{"compound": "C4H4CoN2O6V2", "space_group": "C2/c", "method": "r2SCAN+rVV10", "lattice vibrational entropy at 50 K [J/(mol K)]": 17, "lattice vibrational entropy at 100 K [J/(mol K)]": 65, "lattice vibrational entropy at 200 K [J/(mol K)]": 165, "lattice vibrational entropy at 298 K [J/(mol K)]": 253, "lattice vibrational entropy at 600 K [J/(mol K)]": 464, "lattice vibrational entropy at 1000 K [J/(mol K)]": 659}
{"compound": "CdMgSi2As4", "space_group": "I-4", "method": "r²SCAN", "lattice vibrational entropy at 50 K [J/(mol K)]": 29.6, "lattice vibrational entropy at 100 K [J/(mol K)]": 84.0, "lattice vibrational entropy at 200 K [J/(mol K)]": 176.8, "lattice vibrational entropy at 298 K [J/(mol K)]": 244.8, "lattice vibrational entropy at 600 K [J/(mol K)]": 376.8, "lattice vibrational entropy at 1000 K [J/(mol K)]": 476.8}
{"compound": "SnZnCa2O5", "space_group": "Cmc2_1", "method": "r²SCAN", "lattice vibrational entropy at 50 K [J/(mol K)]": 10.8, "lattice vibrational entropy at 100 K [J/(mol K)]": 43.2, "lattice vibrational entropy at 200 K [J/(mol K)]": 118.8, "lattice vibrational entropy at 298 K [J/(mol K)]": 183.6, "lattice vibrational entropy at 600 K [J/(mol K)]": 322.2, "lattice vibrational entropy at 1000 K [J/(mol K)]": 432.9}
{"compound": "BaTeO4", "space_group": "P21/c", "method": "r²SCAN", "lattice vibrational entropy at 50 K [J/(mol K)]": 15.6, "lattice vibrational entropy at 100 K [J/(mol K)]": 43.8, "lattice vibrational entropy at 200 K [J/(mol K)]": 94.2, "lattice vibrational entropy at 298 K [J/(mol K)]": 136.2, "lattice vibrational entropy at 600 K [J/(mol K)]": 225.6, "lattice vibrational entropy at 1000 K [J/(mol K)]": 298.2}
{"compound": "AM-1 (Na2TiSi4O11·2H2O)", "method": "r²SCAN", "lattice vibrational entropy at 50 K [J/(mol K)]": 34, "lattice vibrational entropy at 100 K [J/(mol K)]": 106, "lattice vibrational entropy at 200 K [J/(mol K)]": 257, "lattice vibrational entropy at 298 K [J/(mol K)]": 389, "lattice vibrational entropy at 600 K [J/(mol K)]": 689, "lattice vibrational entropy at 1000 K [J/(mol K)]": 950}
{"compound": "Sr3SF3", "space_group": "R-3", "method": "r²SCAN", "lattice vibrational entropy at 50 K [J/(mol K)]": 18.2, "lattice vibrational entropy at 100 K [J/(mol K)]": 67.9, "lattice vibrational entropy at 200 K [J/(mol K)]": 157.5, "lattice vibrational entropy at 298 K [J/(mol K)]": 220.5, "lattice vibrational entropy at 600 K [J/(mol K)]": 338.1, "lattice vibrational entropy at 1000 K [J/(mol K)]": 426.3}
{"compound": "La2Ba2O5", "space_group": "Pnma", "method": "r²SCAN", "lattice vibrational entropy at 50 K [J/(mol K)]": 37.8, "lattice vibrational entropy at 100 K [J/(mol K)]": 101.7, "lattice vibrational entropy at 200 K [J/(mol K)]": 208.8, "lattice vibrational entropy at 298 K [J/(mol K)]": 285.3, "lattice vibrational entropy at 600 K [J/(mol K)]": 432.9, "lattice vibrational entropy at 1000 K [J/(mol K)]": 545.4}
{"compound": "Al16Pd7Ti6", "space_group": "Fm-3m", "method": "r²SCAN", "lattice vibrational entropy at 50 K [J/(mol K)]": 55, "lattice vibrational entropy at 100 K [J/(mol K)]": 209, "lattice vibrational entropy at 200 K [J/(mol K)]": 528, "lattice vibrational entropy at 298 K [J/(mol K)]": 771, "lattice vibrational entropy at 600 K [J/(mol K)]": 1247, "lattice vibrational entropy at 1000 K [J/(mol K)]": 1610}
{"compound": "MgCu2SiSe3S", "space_group": "Cm", "method": "r²SCAN", "lattice vibrational entropy at 50 K [J/(mol K)]": 32.8, "lattice vibrational entropy at 100 K [J/(mol K)]": 92.0, "lattice vibrational entropy at 200 K [J/(mol K)]": 190.4, "lattice vibrational entropy at 298 K [J/(mol K)]": 259.2, "lattice vibrational entropy at 600 K [J/(mol K)]": 392.0, "lattice vibrational entropy at 1000 K [J/(mol K)]": 492.0}
{"compound": "CrGaInF6", "space_group": "C2", "method": "r2SCAN+U", "lattice vibrational entropy at 50 K [J/(mol K)]": 42.3, "lattice vibrational entropy at 100 K [J/(mol K)]": 99.0, "lattice vibrational entropy at 200 K [J/(mol K)]": 194.4, "lattice vibrational entropy at 298 K [J/(mol K)]": 266.4, "lattice vibrational entropy at 600 K [J/(mol K)]": 411.3, "lattice vibrational entropy at 1000 K [J/(mol K)]": 522.9}
{"compound": "Ca4Al6O13", "space_group": "I-43m", "method": "r²SCAN", "lattice vibrational entropy at 50 K [J/(mol K)]": 23, "lattice vibrational entropy at 100 K [J/(mol K)]": 92, "lattice vibrational entropy at 200 K [J/(mol K)]": 248, "lattice vibrational entropy at 298 K [J/(mol K)]": 389, "lattice vibrational entropy at 600 K [J/(mol K)]": 713, "lattice vibrational entropy at 1000 K [J/(mol K)]": 984}
{"compound": "Dy3LaS6", "space_group": "P2_1/m", "method": "r²SCAN", "lattice vibrational entropy at 50 K [J/(mol K)]": 35, "lattice vibrational entropy at 100 K [J/(mol K)]": 108, "lattice vibrational entropy at 200 K [J/(mol K)]": 235, "lattice vibrational entropy at 298 K [J/(mol K)]": 324, "lattice vibrational entropy at 600 K [J/(mol K)]": 492, "lattice vibrational entropy at 1000 K [J/(mol K)]": 618}